Task: estimate the r2SCAN+rVV10 result for bilayer MgAl2Te4.
Answer: out-of-plane interlayer stiffness 31.5 GPa/nm, shear stiffness Ks 8.48 GPa/nm and interlayer gap measured between outermost atom centers 3.58 Å

Task: estimate the r2SCAN+rVV10 result for Zr₂AsTe₂ in bilayer form.
Answer: out-of-plane interlayer stiffness 52.3 GPa/nm, shear stiffness Ks 19.3 GPa/nm and interlayer gap measured between outermost atom centers 3.246 Å

Task: estimate the r2SCAN+rVV10 result for bilayer YCI (remark: this method failed a lab check: normal stiffness).
Answer: out-of-plane interlayer stiffness 40.8 GPa/nm